First-principles data

Calculations on the orthorhombic CrCoSi (201) surface (Pnma) with r2SCAN yield a surface energy of 2.50 J/m2.
With r2SCAN, we obtain for the orthorhombic Mn2ZnAl3 (102) surface (Pmma) a surface energy of 1.25 J/m2.
With r2SCAN, we obtain for the (100) surface of TaNi3 (Pmmn) (ending in TaNi3 over TaNi3) a surface energy of 2.50 J/m2.
Calculations on the monoclinic Ba2Ag2Sn (101) surface (C2/c) with r2SCAN+rVV10 yield a surface energy of 0.70 J/m2.
With r2SCAN, we obtain for the cubic Os3Sn7 (110) surface (Im-3m) a surface energy of 1.19 J/m2.
Calculations on the tetragonal Ta5Ru3 (110) surface (P4/mmm) (4.5 Å thick film) with HISS (remark: doubtful: it includes the strain energy of another functional's geometry) yield a surface energy of 2.82 J/m2.
With r2SCAN+rVV10, we obtain for the monoclinic BiCuRuS4 (001) surface (P2_1) a surface energy of 0.37 J/m2.
Calculations on the tetragonal Ag2CdGeSe4 (103) surface (I-4) with r2SCAN yield a surface energy of 0.40 J/m2.
With r2SCAN+rVV10, we obtain for the (010) surface of Zn7(CN2)6(OH)F (Cm) a surface energy of 0.67 J/m2.
With r2SCAN, we obtain for the (100) surface of La5Co2 (C2/c) (ending in La over Co) a surface energy of 0.75 J/m2.
Calculations on the cubic BaSrMgIrO6 (110) surface (F-43m) with r2SCAN yield a surface energy of 1.22 J/m2.
With r2SCAN, we obtain for the (132) surface of MgZn2Te3 (Imm2) a surface energy of 0.33 J/m2.
With r2SCAN, we obtain for the tetragonal Zr2CuSb3 (001) surface (P-4m2) (Sb termination above Zr) a surface energy of 0.68 J/m2.
With r2SCAN, we obtain for the (010) surface of ThWB4 (Cmmm) a surface energy of 2.33 J/m2.
With r2SCAN, we obtain for the (110) surface of Fr2KAlCl6 (Fm-3m) (15.0 Å film) a surface energy of 0.24 J/m2.
With r2SCAN+rVV10, we obtain for the orthorhombic SiSe2 (100) surface (Ibam) (Se termination above Si) a surface energy of 0.14 J/m2.
With r2SCAN, we obtain for the orthorhombic perovskite SrZrO3 (001) surface (Pnma) a surface energy of 1.31 J/m2.
With r2SCAN, we obtain for the orthorhombic KY2CuS4 (011) surface (Cmcm) a surface energy of 0.66 J/m2.
With r2SCAN, we obtain for the (041) surface of Zr2Be2Tl (Cmmm) a surface energy of 1.89 J/m2.
Calculations on the monoclinic Ta5Ru (100) surface (C2/m) (19.4 Å thick film) with LDA (remark: doubtful: it includes the strain energy of another functional's geometry) yield a surface energy of 3.73 J/m2.
With r2SCAN+rVV10, we obtain for the trigonal KNaSO4 (10-11) surface (P3m1) a surface energy of 0.50 J/m2.
With r2SCAN, we obtain for the monoclinic Cs30CdGe32 (010) surface (P2) (remark: may be polar) a surface energy of 0.23 J/m2.
With vdW-DF-cx, we obtain for the tetragonal Hf2Bi2N (001) surface (I4/mmm) a surface energy of 0.25 J/m2.
Calculations on the (10-10) surface of SrNi2Al9 (P6/mmm) (ending in half a plane of SrAl over 2 Al) with r2SCAN yield a surface energy of 1.08 J/m2.